We ran DFT (PBEsol) on Cd on the Ga site (CdGa) in MgGa$_{2}$SiN$_{4}$ (I-42m) (substituted fraction x = 1/10) and found that its M$_{tot}$ per cell is 1 Bohr magnetons and its max. atomic spin moment m$_{s}$ is 0.112 Bohr magnetons.

When ZnSb (001) grown on K$_{2}$S$_{3}$ (110) is calculated with r²SCAN+rVV10, the ideal work of separation is 0.432 J/m2, the shortest nearest-neighbor distance across the interface is 2.40 Å and the interface dipole barrier is 1.53 eV.

When Ac2BiNiO6 (C2/m) is calculated with r²SCAN+U, the ħω_p is 1.11 eV, the Fermi velocity v$_{F}$ (rms) is 2.25 ×10⁵ m/s, the bulk resistivity × electron mean free path is 107 ×10⁻¹⁶ Ω m², the minimum plasma energy ħω_p is 0.99 eV, the maximum Drude plasma frequency is 1.21 eV and the resistivity scaling figure of merit ρλ for the best axis is 94.1 ×10⁻¹⁶ Ω m².

When C on the B site adjacent to S on the N site (CB–SN) in c-BN is calculated with PBE0 (remark: C_B–S_N(0) can rearrange into a lower defect; C_B–S_N can rearrange into a lower defect), the E(+/0) - E$_{VBM}$ is 4.57 eV.

We ran PET-OMAD-S (machine-learned potential) on ordered Cd$_{0.25}$Hg$_{0.25}$Zn$_{0.5}$Se (P3m1) (+4.5% shear deformation between [11-20] and [1-100]) and found that its frequency of the lowest Γ-point optical mode (negative values denote imaginary frequencies) is 21.10 1/cm.

We ran r2SCAN meta-GGA on SrTaO3 (Pnma) (remark: metallic, and in good metals electrons carry most of the heat) and found that its K/G is 2.43, its longitudinal wave velocity is 5.91 km s⁻¹, its transverse speed of sound is 3.05 km s⁻¹, its Debye-averaged speed of sound is 3.42 km s⁻¹, its θ$_{D}$ is 432 K and its κ$_{L}$,min is 1.2 W m-1 K-1.

When the Sc-Ru-Ir compound Sc$_{4}$Ru$_{3}$Ir (Im-3m) is calculated with r2SCAN meta-GGA, the K$_{0}$ is 159 GPa.

When a neutral interstitial B atom (B$_{\mathrm{i}}$) in Ca-Pd-Zn compound Ca$_{2}$PdZn$_{7}$ (P-4m2) (30-atom cell, μ$_{i}$ = μ$_{i}$(pure element)) is calculated with PET-OMat-S (machine-learned potential), the defect formation enthalpy ΔH$_{f}$ is 1.3 eV.